monoclinic NiAu6 [C2/m, No. 12] | DFT-r2SCAN | mean Ni Bader volume: 11.7 Å3 | mean Au Bader volume: 17.6 Å3
tetragonal VCoIr2 [P4/mmm, No. 123] | DFT-r2SCAN | mean V Bader volume: 8.5 Å3 | mean Co Bader volume: 10.2 Å3 | mean Ir Bader volume: 16.6 Å3
orthorhombic Y3RhB7 [Cmcm, No. 63] | DFT-r2SCAN | mean Y Bader volume: 13.8 Å3 | mean Rh Bader volume: 14.6 Å3 | mean B Bader volume: 10.5 Å3
alpha″-cadmium arsenide [P42/nmc, No. 137] | r2SCAN+rVV10 | mean Cd Bader volume: 22.9 Å3 | mean As Bader volume: 29.6 Å3
C13H10CdCl2N6 [P-1] | r2SCAN+rVV10 | mean Cd Bader volume: 18.4 Å3 | mean C Bader volume: 9.4 Å3 | mean N Bader volume: 14.9 Å3 | mean H Bader volume: 5.7 Å3 | mean Cl Bader volume: 35.5 Å3
Ba3Al2N4 [Pnna] | DFT-r2SCAN | mean Ba Bader volume: 24.5 Å3 | mean Al Bader volume: 4.1 Å3 | mean N Bader volume: 19.4 Å3
monoclinic Cs2Cu2PuO6 [C2/m, No. 12] | r2SCAN+U | mean Cs Bader volume: 31.9 Å3 | mean Cu Bader volume: 15.0 Å3 | mean Pu Bader volume: 13.3 Å3 | mean O Bader volume: 15.0 Å3
monoclinic RbCdPuS3 [P21/m, No. 11] | r2SCAN+rVV10 | mean Rb Bader volume: 28.4 Å3 | mean Cd Bader volume: 18.7 Å3 | mean Pu Bader volume: 20.8 Å3 | mean S Bader volume: 33.0 Å3
tetragonal TlAgSrF6 [P42nm, No. 102] | DFT-r2SCAN | mean Tl Bader volume: 15.5 Å3 | mean Ag Bader volume: 21.0 Å3 | mean Sr Bader volume: 17.8 Å3 | mean F Bader volume: 17.3 Å3
rhombohedral UNpO4 [R-3m, No. 166] | r2SCAN+U | mean U Bader volume: 16.0 Å3 | mean Np Bader volume: 15.7 Å3 | mean O Bader volume: 12.4 Å3
triclinic RbSeS4 [P-1, No. 2] | r2SCAN+rVV10 | mean Rb Bader volume: 28.0 Å3 | mean Se Bader volume: 29.5 Å3 | mean S Bader volume: 27.4 Å3
trigonal GeSiO4 [P3121, No. 152] | DFT-r2SCAN | mean Ge Bader volume: 7.5 Å3 | mean Si Bader volume: 2.8 Å3 | mean O Bader volume: 17.0 Å3